| compound | space group | theory | result |
|---|---|---|---|
| CsRb2ScP2O8 | P-3m1 | SevenNet-l3i5 (machine-learned potential) | conventional cell volume (Z = 1) 225.6 Å³; volume per atom 16.11 Å³ |
| orthorhombic cobalt platinum silicide CoPt3Si8 | Pmmm | PBE | conventional cell volume (12 atoms) 184.6 Å³; volume per atom 15.39 Å³ |